First-principles data

We ran r2SCAN+U on FeHP2O7 in P21/c and found that its electron density-of-states effective mass is 40 m₀, its effective density of states in the conduction band at 300 K is 6.3e+21 cm^-3, its E(next same-spin CB) − E(lowest CB) is 0.00 eV, its effective mass (holes) is 5.6 m₀, its hole density-of-states effective mass is 5.7 m₀ and its effective density of states in the valence band at 300 K is 3.4e+20 cm^-3.